r²SCAN+rVV10 predicts that Ba2Pd2Sn (space group No. 71) has an ωp (E ∥ a) of 4.89 eV, a plasma frequency ωp along b of 3.72 eV, a Drude plasma frequency for E ∥ c of 1.64 eV and a ħω_p (largest principal component) of 4.89 eV.